Calculated properties

Calculations on a Zr antisite on the Sr site in orthorhombic perovskite SrZrO3 (Pnma, no. 62) with r²SCAN with HSE06 band edges (remark: further charges may be stable) yield an emission width at 300 K (hole capture at charge +1) of 0.65 eV.